DFT results

G0W0@r2SCAN predicts that SrNi2As2O8 (R-3) (start: r²SCAN) has a r2SCAN+G0W0 band gap of 4.56 eV, a minimum spin-conserving direct band gap (r2SCAN+G0W0) of 4.69 eV, a CBM spin splitting (G0W0, r²SCAN starting point) of 0.00 eV and an exchange splitting of the valence band maximum from G₀W₀ on top of r²SCAN of 0.00 eV. G0W0@r2SCAN gives inverse spinel Fe2NiO4 (Imma) (start: r²SCAN) a r2SCAN+G0W0 band gap of 1.89 eV, a minimum spin-conserving direct band gap (r2SCAN+G0W0) of 1.91 eV, a CBM spin splitting (G0W0, r²SCAN starting point) of 0.76 eV and an exchange splitting of the valence band maximum from G₀W₀ on top of r²SCAN of 0.10 eV.